With r2SCAN with the RPA's correction, we obtain for a neutral oxygen vacancy (VO) in cubic calcium metasilicate perovskite (#221) a formation energy of a neutral O vacancy including the random phase approximation correction of 6.78 eV.